First-principles data

We ran r²SCAN on Li4MgP2 (#25) and found that its magnetic moment per formula unit is 0.00 μB.

When Au2Se (#129) is calculated with r²SCAN+rVV10, the net moment per formula unit is 0.00 μB.

We ran optPBE-vdW on TiHfW2N4 (Pmm2) and found that its total spin moment is 0.28 μB/formula unit.

We ran LDA on MnPtCuAl (#216) (remark: another spin order may be lower) and found that its total magnetic moment is 3.46 μB per formula unit.

When Ba3MgFe2O9 (#164) is calculated with TASK, the total magnetic moment per formula unit is 0.00 μB.

When MoFeB (#189) is calculated with GGA-PBEsol (remark: another spin order may be lower), the magnetic moment per formula unit is 1.23 μB.

We ran GGA-PBE on Fe2Co2N (P4/mmm) and found that its magnetic moment is 7.99 μB per formula unit.

When CaVPd (#57) is calculated with GGA-PBE, the total spin moment is 0.00 μB per formula unit.

We ran r²SCAN on inverse perovskite Tm3InN (remark: 4f moments left out) and found that its total spin moment per formula unit is 0.00 μB.

We ran r²SCAN+rVV10 on BaHgSi (#194) and found that its total magnetic moment is 0.00 μB per formula unit.

When silver thiophosphate (#31) is calculated with HSE06, the magnetic moment per formula unit is 0.00 μB.

When RaBaFeWO6 (Cccm) is calculated with r²SCAN+U, the net moment is 0.00 μB/formula unit.

We ran r²SCAN+rVV10 on cotunnite-type strontium chloride and found that its total magnetic moment per formula unit is 0.00 μB.

When YVO4 (I41/amd) is calculated with r²SCAN+U, the net moment per formula unit is 0.00 μB.

We ran r²SCAN on DyMg3 (#225) (remark: 4f moments left out) and found that its total spin moment per formula unit is 0.00 μB.

When Co3O2(BO3) (#10) is calculated with r²SCAN+U, the magnetic moment is 3.00 μB/formula unit.